r²SCAN predicts that the V₃Mo₃Sb₂ (112̄0) surface (space group R32) (terminated by 2 Mo over VMo) has a work function φ of 4.1 eV.
PET-OMat-S (machine-learned potential) predicts that Ga₄AsSb₃ (space group Pmm2) (remark: without LO-TO splitting) has a highest-frequency Γ mode without LO–TO splitting of 231 cm^-1.
r²SCAN predicts that Ti₅TaAl₂ (space group Pbam) has an elastic modulus c44 of 110 GPa, an elastic modulus c55 of 111 GPa and an elastic modulus c66 of 31.4 GPa.
r2SCAN+rVV10 with dielectric-dependent hybrid r2SCAN band edges predicts that F-43m GaAs(110) on Fd-3m Ge(110) has a hole barrier from GaAs into Ge of -0.62 eV. Experiment gives the interface of GaAs with Ge a valence band offset of 0.53 eV (Ge's edge is the higher, (110) face, XPS core levels).
r2SCAN+rVV10 gives a-Hf₀.₆La₀.₂₇Si₀.₁₃O₁.₈₆₅ (remark: a learned potential made the glass) a harmonic specific heat at 500 K of 0.356 J g⁻¹ K⁻¹ and a harmonic specific heat at 600 K of 0.368 J g⁻¹ K⁻¹.
GGA-PBEsol gives ZrNbGe (space group P4/nmm) a calculated E_gap of 0.0 eV.
r2SCAN+rVV10 predicts that BaAu2SbAs (space group P21/m) has a bulk modulus B0 of 78 GPa.
r2SCAN+rVV10 predicts that the (100) surface of Cu2CdSnSe2S2 (space group C2) (remark: may be polar) has a specific surface energy of 1.0 J/m2.
PET-OMat-S (machine-learned potential) gives InGa₆As₃Sb₄ (space group R3m) a lowest zone-center optical phonon frequency (negative if imaginary) of 24.77 cm^-1.
G0W0@r2SCAN (with r2SCAN's spin-orbit coupling added) predicts that CdZn2Te3 (space group Cc) has a minimum vertical band gap from one-shot GW with spin-orbit coupling of 1.90 eV and a calculated G0W0+SOC direct–fundamental gap difference of 0.00 eV.
r2SCAN+rVV10 predicts that α-arsenic tritelluride has a calculated E_gap of 0.5 eV. In the lab, it shows a band gap of 1.0 eV (298 K).
r²SCAN predicts that Co3Al2Si3O12 (space group Ia-3d) has an elastic tensor component C33 of 318 GPa, an elastic tensor component C44 of 92.2 GPa and an elastic tensor component C66 of 92.2 GPa.
HSE predicts that Si(111)/Y₃Si₅(0001) heterointerface with Sb atoms occupying Si sites (at a coverage of 1.3 × 10¹⁴ atoms cm⁻²) (remark: a lone dopant may differ; an idealized interface; the same calculation in r2SCAN failed its lab check) has a ΦBn of 0.06 eV and a hole barrier height of 1.09 eV.
r2SCAN+rVV10 predicts that In₆SnCl₈ (space group R3̄) has a 5s-projected electron count per In site in the occupied bands of 1.8, an occupied In 5s band center relative to the valence band maximum of -2.45 eV, a 5p-projected electron count per In site in the occupied bands of 0.9, a 5s-projected electron count per Sn site in the occupied bands of 1.9, an occupied Sn 5s band center relative to the valence band maximum of -4.79 eV and a 5p-projected electron count per Sn site in the occupied bands of 1.4.
LAK predicts that B19 TiPt (space group Pmma) (+3% uniaxial strain along [001]) has an electronic density of states near the Fermi level (within about 0.2 eV) of 0.862 states/eV per atom, an average Fermi velocity of 3.516 10⁵ m/s, an E_strain of 10.88 meV/atom and a uniaxial stress σ (positive in tension) of 6.883 GPa.
GW (G0W0@r2SCAN) predicts that TiSn3O8 (space group Immm) has a calculated minimum vertical gap between the valence and conduction bands of 4.17 eV, a Z factor at the valence band edge of 0.75, a spectral weight of the quasiparticle peak at the CBM of 0.77, a calculated band-gap energy (incl. SOC) of 4.17 eV and a calculated lowest direct bandgap including spin-orbit interaction of 4.17 eV.
r2SCAN+rVV10 with HSE06 band edges gives the point defect W_{Nb} in Rb₂AgNbS₄ (space group Fddd) (under the most favorable growth conditions for the defect) a formation energy at the VBM for charge state +1 of -0.74 eV, a formation energy at the VBM for charge state 0 of 1.10 eV and a formation energy at the VBM for charge state -1 of 3.98 eV.
r²SCAN predicts that Pd5P2 (space group C2/c) has a bulk modulus B0 of 154 GPa.
a fit to the RPA's screening (on r2SCAN's bands) predicts that Ca₃Si₂O₆(OH)₂·2H₂O (space group Cc) has a reciprocal screening length of 1.41 Å⁻¹.
r²SCAN predicts that CaLaNi₄Sn₂ (space group P6̄m2) (remark: metallic, and in good metals electrons carry most of the heat) has a ratio of bulk to shear moduli (K/G) of 2.16, a speed of sound (longitudinal) of 4.18 km s⁻¹, a vt of 2.24 km s⁻¹, an average sound velocity of 2.50 km s⁻¹, a θD of 275 K and a lower limit of lattice thermal conductivity of 0.66 W/mK.
HSE predicts that C5H16NO5P (space group P-1) has a calculated E_gap of 7.1 eV.
r²SCAN gives CoZnAs (space group P4/nmm) a formation energy from the elements of -0.1 eV atom⁻¹.
r²SCAN gives Rb2CuV2O4(PO4)2 (space group P21/c) (at 300 K) a Λ_median of heat-carrying phonons of 2.0 nm and a median heat-carrier lifetime of 1.9 ps.
r²SCAN predicts that MnFeCo2 (space group P4/mmm) has a D(EF) of 0.47 per eV per atom.